First-principles data

MgSc₂Se₄ [I4̄]
functional: PBEsol0
volume of the conventional unit cell: 400.4 Å³
number of formula units Z: 2

pyrite-type PtP2 [Pa-3]
functional: DFT (PBEsol)
volume of the conventional unit cell (12 atoms): 185.3 Å³
volume per atom: 15.45 Å³

ZrTi₆Si₄ [R3̄m]
functional: r2SCAN meta-GGA
volume of the conventional unit cell (hexagonal axes, 33 atoms): 528.1 Å³
volume per atom: 16.00 Å³

Ti₃Ni₃PtBi₄ [Cm]
functional: SevenNet-0+D3(BJ) (machine-learned potential)
volume of the conventional unit cell (22 atoms): 440.1 Å³
volume per atom: 20.00 Å³